{"compound": "MgZrCo4", "space_group": "F-43m, No. 216", "method": "rVV10", "cell volume (24 atoms) [Å³]": 325.1}